Simulation summary

Compound & Space group & Functional & Bulk modulus [GPa] \\
\hline
WMo2Ta & P4/mmm & r²SCAN & 269 \\